amorphous AlSiOx (Al:Si = 57:43) was studied in r²SCAN+rVV10 (remark: a learned potential made the glass; this method failed its lab check; its conductivities tend to be low), where its κ at 300 K in the Allen-Feldman model equals 1.09 W/(m K) and its heat diffusivity at 300 K equals 0.528 mm²/s.

Within DFT-r2SCAN, CaPtB₂O₆ (space group R3̄, no. 148) is found to have a second-order elastic constant C11 of 285 GPa, a second-order elastic constant C12 of 110 GPa, a second-order elastic constant C13 of 96.0 GPa, a second-order elastic constant C33 of 150 GPa, a second-order elastic constant C44 of 55.2 GPa and a second-order elastic constant C14 of 28.0 GPa.